Calculated properties

Cu2 Mn2 O7 (C2/c)
functional: r2SCAN+U
copper 3d occupation number per atom: 9.2
Cu 3d-band center vs. VBM (occupied states): -3.38 eV
manganese 3d occupation number per atom: 4.8
Mn 3d-band center vs. VBM (occupied states): -4.32 eV
oxygen 2p occupation number per atom: 4.9
O 2p-band center vs. VBM (occupied states): -3.40 eV